DFT results

Task: estimate the HSE06 result for rhombohedral BiMgMn$_2$O$_6$ (R3).
Answer: sizes of the largest moments within atomic spheres (Mn) 3.25 μB